DFT results

AgIn5Se4S4 [#111] by r2SCAN+rVV10 shifted to the HSE06 gap -> no(589 nm) 2.67, refractive index at 589 nm for light polarized along c 2.88
Cs2SeOF4 [#63] by r2SCAN shifted to the HSE06 gap -> na(589 nm) 1.65, index of refraction for b-polarized light (589 nm) 1.58, refractive index at 589 nm for light polarized along c 1.64
C7H8O5 [C2/c] by r2SCAN+rVV10 shifted to the HSE06 gap -> n (λ = 589 nm, E at 31° to c) 1.54, RI at 589 nm (vibration direction 50° from a) 1.67, index of refraction for b-polarized light (589 nm) 1.69
Bi2(SO4)3 (dibismuth trisulfate) [#15] by r2SCAN shifted to the HSE06 gap + SOC -> n (λ = 589 nm, E at 37° to c) 1.83, index of refraction for b-polarized light (589 nm) 1.86, RI at 589 nm (vibration direction 49° from a) 1.89
YAlSe3 [#6] by r2SCAN+rVV10 shifted to the HSE06 gap -> RI at 589 nm (vibration direction 4° from a) 2.43, index of refraction for b-polarized light (589 nm) 2.56, refractive index (589 nm, nearly ⊥ ab plane) 2.72
Sr3PdIrO6 [#15] by r2SCAN shifted to the HSE06 gap -> index of refraction for b-polarized light (589 nm) 2.09, n (λ = 589 nm, E at 40° to c) 2.26, RI at 589 nm (vibration direction 39° from a) 2.63
BaZnMn2F8 [#10] by r2SCAN+U shifted to the HSE06 gap -> RI at 589 nm (vibration direction 32° from a) 1.51, n (λ = 589 nm, E at 34° to c) 1.52, index of refraction for b-polarized light (589 nm) 1.54
C11H9F2N3O2 [#4] by r2SCAN+rVV10 shifted to the HSE06 gap -> RI at 589 nm (vibration direction 39° from a) 1.73, index of refraction for b-polarized light (589 nm) 1.74, n (λ = 589 nm, E at 37° to c) 1.75
Rb2NaHgF6 [#87] by r2SCAN shifted to the HSE06 gap -> no(589 nm) 1.51, refractive index at 589 nm for light polarized along c 1.19
BaSrTcO4 [#107] by r2SCAN shifted to the HSE06 gap -> no(589 nm) 2.45, refractive index at 589 nm for light polarized along c 2.20
C16H18Cu4I4N6 [#2] by r2SCAN+rVV10 shifted to the HSE06 gap -> real part of the refractive index at 589 nm with the electric field 39° off the b axis 1.84, n (λ = 589 nm, E at 31° to c) 2.04, RI at 589 nm (vibration direction 41° from a) 2.49
KSb2O4H2Te2 [#148] by r2SCAN shifted to the HSE06 gap -> no(589 nm) 3.05, refractive index at 589 nm for light polarized along c 2.93
CaTi4O8 [P-1] by r2SCAN+U shifted to the HSE06 gap -> refractive index (589 nm, nearly ⊥ ab plane) 1.87, real part of the refractive index at 589 nm with the electric field 21° off the b axis 2.17, RI at 589 nm (vibration direction 50° from a) 2.68
PbV2Cl6 [#162] by r2SCAN+U+rVV10 shifted to the HSE06 gap -> no(589 nm) 2.02, refractive index at 589 nm for light polarized along c 2.03
AgNb3O8 [Ibam] by r2SCAN shifted to the HSE06 gap -> na(589 nm) 2.53, index of refraction for b-polarized light (589 nm) 2.56, refractive index at 589 nm for light polarized along c 2.43
CaBiO2I [#63] by r2SCAN shifted to the HSE06 gap + SOC -> na(589 nm) 2.36, index of refraction for b-polarized light (589 nm) 2.23, refractive index at 589 nm for light polarized along c 2.35
Rb2TcI5Br [#107] by r2SCAN+rVV10 shifted to the HSE06 gap -> no(589 nm) 2.90, refractive index at 589 nm for light polarized along c 2.71
FrCeAgS3 [#63] by r2SCAN+rVV10 shifted to the HSE06 gap -> na(589 nm) 3.21, index of refraction for b-polarized light (589 nm) 2.45, refractive index at 589 nm for light polarized along c 3.41
HfTe5 (hafnium pentatelluride) [#8] by r2SCAN+rVV10 shifted to the HSE06 gap -> na(589 nm) 3.84, index of refraction for b-polarized light (589 nm) 3.62, n(589 nm, E ⊥ ab) 3.78
Ba2CdZnAs2F2 [#115] by r2SCAN shifted to the HSE06 gap -> no(589 nm) 3.20, refractive index at 589 nm for light polarized along c 2.79
CrPHS [#160] by r2SCAN+rVV10 shifted to the HSE06 gap -> no(589 nm) 4.24, refractive index at 589 nm for light polarized along c 3.18
CsBi [P21/c] by r2SCAN+rVV10 shifted to the HSE06 gap -> RI at 589 nm (vibration direction 14° from a) 2.89, n (λ = 589 nm, E at 38° to c) 3.36, index of refraction for b-polarized light (589 nm) 3.97
SrLaCuSe2S [#63] by r2SCAN+rVV10 shifted to the HSE06 gap -> na(589 nm) 2.75, index of refraction for b-polarized light (589 nm) 2.71, refractive index at 589 nm for light polarized along c 2.75
Sr2CaPbBr8 [P2/m] by r2SCAN shifted to the HSE06 gap + SOC -> RI at 589 nm (vibration direction 43° from a) 1.89, n (λ = 589 nm, E at 43° to c) 1.92, index of refraction for b-polarized light (589 nm) 1.96